Computed values

formula & space group & theory & formation enthalpy [eV/atom] & observed \\
\hline
KBaYCl$_6$ & P-31c, trigonal & DFT-PBE & -2.36 & - \\
TiTaCu$_2$ & Fm-3m, cubic & r²SCAN+SOC & 0.09 & - \\
ilmenite-type ZnSiO$_3$ & R-3, rhombohedral & DFT-PBEsol & -2.28 & ZnSiO3 (phase not stated): formation enthalpy = -1260 kJ/mol (298 K) \\
Al$_3$S$_2$ & R32, rhombohedral & DFT (LDA) & -0.20 & - \\